Computed values

FeNb2Te3S3 [Cm] / PBEsol / computed energy band gap 0.00 eV
Al1 Ni7 P2 [I4/mmm, no. 139] / r2SCAN / unscreened plasma frequency 4.11 eV / rms band velocity at the Fermi level 3.91 ×10⁵ m/s / resistivity–mean free path product (ρλ) 13.8 ×10⁻¹⁶ Ω m² / plasma frequency along the direction where it is lowest 3.87 eV / maximum plasma frequency 4.23 eV / figure of merit ρλ along the optimal transport axis 12.3 ×10⁻¹⁶ Ω m²
amorphous Si0.56B0.3Zr0.09Al0.05O1.419N0.27 / r2SCAN+rVV10 (remark: a learned potential made the glass) / dens. 2.535 g/cm3 / Young modulus 70.979 GPa / avg. CN of cations 3.812 / mean bond distance 1.642 angstrom / energy of formation ΔEf -2.541 eV atom⁻¹
Co1 Cr4 Rh1 [F-43m, no. 216] / r2SCAN / bulk elastic modulus 258 GPa
Bi1 K1 O6 Ti2 [P4mm, no. 99] / PBEsol / min. optical phonon freq. at Γ (imag. as negative) 59.75 cm⁻¹ / direction-averaged optical dielectric constant 6.081 / directionally averaged long-wavelength refractive index 2.466
La1 Ni1 P2 Ru1 [I-4m2, no. 119] / PBEsol / ρ(300 K) 120.7 μΩ-cm
θ-alumina [C2/m, no. 12], n-type carriers / r2SCAN+SOC / Seebeck coefficient at 900 K and a carrier concentration of 1e+18 cm⁻³ -518 μV/K / Seebeck coefficient at 900 K and a carrier concentration of 1e+19 cm⁻³ -322 μV/K / Seebeck coefficient at 900 K and a carrier concentration of 1e+20 cm⁻³ -143 μV/K
C10H4Cl8N2Zn [P4_2nm, no. 102] / r2SCAN+rVV10 shifted to the HSE06 gap / n(E ⊥ c) at 589 nm 1.88 / index of refraction along c at a wavelength of 589 nm 1.81
hafnium titanate [P2_12_12, no. 18] / r2SCAN / u_rms(Hf) along a at 298 K 0.059 angstrom / root mean square displacement (RMSD) of Hf along the crystallographic b axis at 298 K 0.058 angstrom / r.m.s. amplitude of thermal vibration of Hf along the c-axis at T = 298 K 0.064 angstrom / u_rms(Ti) along a at 298 K 0.073 angstrom / root mean square displacement (RMSD) of Ti along the crystallographic b axis at 298 K 0.074 angstrom / r.m.s. amplitude of thermal vibration of Ti along the c-axis at T = 298 K 0.064 angstrom
Au1 I1 Te2 [Pmma, no. 51] / r2SCAN+SOC (remark: The undoped crystal's own electrons and holes change the coefficient by 10 μV/K or more up to 10²⁰ per cm³ at 300 K, up to 10²⁰ at 600 K and up to 10²⁰ at 900 K, and the second set's often at heavier doping and lower temperature too. Those values hang on the overlap, and on giving electrons and holes the same relaxation time. r2SCAN can close a real gap. HSE06 gives these bands no gap) / intrinsic σ/τ along c at room temperature 16 ×10¹⁸ per Ω m s / intrinsic σ/τ along c at 600 K 20 ×10¹⁸ per Ω m s / intrinsic σ/τ along c at 900 K 24 ×10¹⁸ per Ω m s
Al4 Cu1 La3 [Pmmn, no. 59] / r2SCAN / atomic volume 24.9 Å³ per atom
Zr0.75Sc2.25Fe2Si3 [Cmcm, no. 63], chemically disordered alloy / r2SCAN / atomic volume 16.0 Å³ per atom
Ga2 Mg1 Zn1 [P4/mmm, no. 123] / r2SCAN / partial DOS of Zn 3d states at EF per eV and Zn atom 0.011 / partial DOS of Ga 4s states at EF per eV and Ga atom 0.099 / partial DOS of Ga 4p states at EF per eV and Ga atom 0.34
CaMgAgGa [F-43m] / PBEsol / min. optical phonon freq. at Γ (imag. as negative) 80.40 cm⁻¹ / electron-phonon interaction constant lambda 0.642 / electron mean free path (EMFP) at room temperature 5.688 nm
Al11 Cu1 La1 [C2/m, no. 12] / r2SCAN / unscreened intraband plasma energy 6.51 eV / unscreened plasma energy (minimum over polarisation directions) 5.70 eV / lowest plasmon energy 14.76 eV / −ε′/ε″ (633 nm) 1.1 / solar energy absorption of an opaque layer 18 % / daylight transmittance of a 10 nm film 12 %
Ca2 Ga1 [Pnma, no. 62] / r2SCAN (remark: metallic, and in good metals electrons carry most of the heat) / Pugh's ductility index (B/G) 1.79 / longitudinal sound velocity 4.37 km s⁻¹ / S-wave velocity VS 2.47 km s⁻¹ / average sound speed v_avg 2.75 km s⁻¹ / θD 266 K / κ_min 0.55 W/(m·K)
P2 Sc6 Se3 Sn1 [C2/m, no. 12] / r2SCAN / absorptive part ε2 of the interband dielectric function averaged from 800 to 2500 nm 12
CoIrCuZn [F-43m] / PET-OMat-S (machine-learned potential) / ΔHf 0.04 eV atom⁻¹
Ag2 La4 N1 [I4/mmm, no. 139] / r2SCAN / unscreened plasma frequency 2.94 eV / rms band velocity at the Fermi level 3.11 ×10⁵ m/s / resistivity–mean free path product (ρλ) 20.5 ×10⁻¹⁶ Ω m² / plasma frequency along the direction where it is lowest 1.95 eV / maximum plasma frequency 3.33 eV / figure of merit ρλ along the optimal transport axis 16.7 ×10⁻¹⁶ Ω m²
BaMg4Ge3 [P4/mmm], electrons / HSE06+SOC / Seebeck coefficient at 900 K and a carrier concentration of 1e+18 cm⁻³ 31 μV/K / Seebeck coefficient at 900 K and a carrier concentration of 1e+19 cm⁻³ 27 μV/K / Seebeck coefficient at 900 K and a carrier concentration of 1e+20 cm⁻³ -7 μV/K / Seebeck coefficient at 900 K and a carrier concentration of 1e+21 cm⁻³ -57 μV/K
Te5 Ti1 [Cmcm, no. 63] / r2SCAN+D3 / crystallographic density Dx 5.97 g/cm3 / energy relative to the most stable decomposition products 9 meV/atom / electronic DOS g(EF) 0.11 per eV per atom
O7 P1 V1 Zn2 [Cm, no. 8] / r2SCAN / density of states effective mass for electrons 7.0 m_e / NC (300 K) 4.7e+20 cm^-3 / energy difference between the first and second conduction bands 0.22 eV / hole eff. mass 1.8 m_e / mh* (DOS) 2.2 m_e / effective density of states in the valence band at room temperature 8.3e+19 cm^-3
I4 Mn1 Rb2 [I4/mmm, no. 139], -2.25% biaxial strain in the (001) plane, other dimensions held / LDA / largest local spin magnetic moment μ_spin 4.609 Bohr magnetons
Rb2BiHBr6 [Cm] / r2SCAN+rVV10 / valence-band hole effective mass at an angle of 16° to the reciprocal axis c* 1.1 m_e / effective mass of holes at 16° to the a-axis 1.4 m_e / effective hole mass parallel to b 8.4 m_e